With HSE12+SOC, we obtain for BaSnS$_{3}$ (Cmcm) a unit cell volume (Z = 4) of 489.3 Å³.
Calculations on Rb$_{3}$Nb$_{2}$AsSe$_{11}$ (Cc) with vdW-DF-cx yield a unit cell volume of 1944 Å³, a number of formula units Z of 4 and a volume per atom of 28.59 Å³.
Calculations on Nb2VSe4 (C2/m) with MACE-MPA-0 (machine-learned potential) (remark: not the ground state) yield a unit cell volume of 276.3 Å³ and a number of formula units Z of 2.
Calculations on Ba$_{2}$LuBiO$_{6}$ (Fm-3m) with OFR2 yield a unit cell volume (Z = 4) of 615.9 Å³.
With B3LYP, we obtain for Zn8Be8Ge15WN32 (P-4) a unit cell volume (64 atoms) of 677.8 Å³.
Calculations on LaYV$_{2}$O$_{8}$ (I-4m2) with GGA-PBE yield a unit cell volume (24 atoms) of 350.1 Å³.
Calculations on Cs$_{2}$KAc$_{3}$Te$_{6}$ (C2/m) with r2SCAN+D3(BJ) yield a unit cell volume (Z = 2) of 1067 Å³.
Calculations on FeTe (P63/mmc) with r2SCAN+rVV10 yield a unit cell volume (4 atoms) of 81.92 Å³.
Calculations on lead monosulfide (Pnma) with r2SCAN+rVV10 yield a unit cell volume of 209.5 Å³, a number of formula units Z of 4 and a volume per atom of 26.19 Å³.
With GGA-PBE, we obtain for FeSnSe$_{2}$ (P4/nmm) a unit cell volume (Z = 2) of 210.1 Å³.
With r2SCAN+rVV10, we obtain for Ca$_{2}$NI (R-3m) a unit cell volume (hexagonal axes) of 269.2 Å³ and a number of formula units Z of 3.
With r²SCAN, we obtain for CaCu$_{2}$Ga (P6$_{3}$/mmc) a unit cell volume (Z = 2) of 150.6 Å³.